Computed values

Within r2SCAN meta-GGA, the (110) face of HfSr2GeO6 [No. 123] (terminated by a half layer of O, with Sr2HfGeO2 beneath) is found to have a Δz of surface O (positive away from the slab center) of -0.34 Å. Within r2SCAN meta-GGA, the (001) face of Na2SrMgP2O8 [No. 15] (terminated by a half layer of Sr, with O beneath) is found to have a Δz of surface Sr (positive away from the slab center) of -0.23 Å.